Calculated properties

Within rev-vdW-DF2, W2As2Se (No. 166) is found to have a unit-cell volume (hexagonal axes, 15 atoms) of 269.3 Å³. Within DFT (LDA), Ba2YO4 (No. 139) is found to have a unit-cell volume (Z = 2) of 243.2 Å³ and a volume per atom of 17.37 Å³. TaNi2Al (Fm-3m) was studied in LAK, where its unit-cell volume equals 216.7 Å³ and its number of formula units Z equals 4. BeGeSb2 (I-42d) was studied in TPSS, where its unit-cell volume (16 atoms) equals 413.3 Å³. La4PdPSeS (No. 10) was studied in MS1, where its unit-cell volume (Z = 1) equals 220.3 Å³. Within DFT-r2SCAN, cubic perovskite BaTiO3 is found to have a unit-cell volume of 63.70 Å³, a number of atoms in the cell of 5 and a volume per atom of 12.74 Å³. C-type AlP3O9 was studied in DFT-r2SCAN, where its unit-cell volume (Z = 12) equals 1791 Å³. Within DFT-r2SCAN, V15Cr (No. 65) is found to have a unit-cell volume of 420.6 Å³ and a number of formula units Z of 2. Within WC, CaWO4 (No. 88) is found to have a unit-cell volume (24 atoms) of 308.6 Å³. Sc2N (No. 141) was studied in PET-OMAD-S (machine-learned potential), where its unit-cell volume equals 187.8 Å³ and its number of formula units Z equals 4. Within r²SCAN+D3(BJ), InB7P8 (No. 25) is found to have a unit-cell volume of 282.2 Å³ and a number of atoms in the cell of 16. rock salt ZrN (No. 225) was studied in DFT-PBE, where its unit-cell volume equals 96.39 Å³, its number of formula units Z equals 4 and its volume per atom equals 12.05 Å³. BaSr2CaSe4 (Cmmm) was studied in PBEsol0+SOC, where its unit-cell volume equals 479.4 Å³ and its number of formula units Z equals 2. Within DFT-PBE, Sc2InBN4 (No. 166) is found to have a unit-cell volume (hexagonal axes, Z = 3) of 250.4 Å³. Within r²SCAN+U, Mn6O7F5 (No. 1) is found to have a unit-cell volume (18 atoms) of 197.6 Å³ and a volume per atom of 10.98 Å³. TiWN3 (No. 63) was studied in DFT-r2SCAN, where its unit-cell volume (Z = 4) equals 196.4 Å³.